Simulation summary

Crystal; Space group; Method; La-site V_zz [×10²¹ V/m²]; Lanthanum electric field gradient (EFG) asymmetry parameter; Modulus of the lanthanum nuclear quadrupole coupling e²Qq/h [MHz]; Maximum lanthanum nuclear quadrupole resonance (NQR) frequency [MHz]; Ag-site V_zz [×10²¹ V/m²]; Silver electric field gradient (EFG) asymmetry parameter
hexagonal LaPdAg; P6̄2m; r2SCAN; 3.07; 0.09; 15.3; 3.27; -5.38; 0.38